First-principles data

r²SCAN+U+rVV10 run on CoH2Br2 (space group C2/m) finished: conduction-band effective mass = 13.00 mₑ